Computed values

r2SCAN+U predicts that triclinic Li₇W₅O₁₆ (P1) has a shear modulus G of 46 GPa and an E of 117 GPa.

DFT-r2SCAN predicts that HfMnSi (Pnma) has a shear modulus G of 105 GPa, an E of 251 GPa, a Poisson's ratio ν of 0.20, a crystal density of 9.26 g/cm³, a bulk modulus −V(∂P/∂V) of 137 GPa and an elastic anisotropy (universal index) of 0.26.

DFT-r2SCAN gives Ca2ZnIn3 (Pmm2) a shear modulus G of 30.6 GPa, an E of 74.3 GPa, a Poisson's ratio ν of 0.22, a crystal density of 5.33 g/cm³, a bulk modulus −V(∂P/∂V) of 39.7 GPa and an elastic anisotropy (universal index) of 0.72.

DFT-r2SCAN predicts that Sr2Au3GaAl4 (P-4m2) has a shear modulus G of 29.9 GPa, an E of 79.7 GPa, a Poisson's ratio ν of 0.33, a crystal density of 7.41 g/cm³, a bulk modulus −V(∂P/∂V) of 78.4 GPa and an elastic anisotropy (universal index) of 0.26.

DFT-r2SCAN predicts that monoclinic Zr₂NiAs (P2₁/m) has a shear modulus G of 82.0 GPa, an E of 208 GPa, a Poisson's ratio ν of 0.27, a crystal density of 7.44 g/cm³, a bulk modulus −V(∂P/∂V) of 150 GPa and an elastic anisotropy (universal index) of 0.23.

DFT-r2SCAN gives Mg6Rh5In (Immm) a shear modulus G of 57.4 GPa, an E of 147 GPa, a Poisson's ratio ν of 0.28, a crystal density of 6.91 g/cm³, a bulk modulus −V(∂P/∂V) of 113 GPa and an elastic anisotropy (universal index) of 0.79.

DFT-r2SCAN gives orthorhombic Hf₂TiN₂ (Immm) a shear modulus G of 81 GPa and an E of 216 GPa.

DFT-r2SCAN predicts that tetragonal TiV₉W₂Si₄ (P4̄m2) has a shear modulus G of 100 GPa and an E of 260 GPa.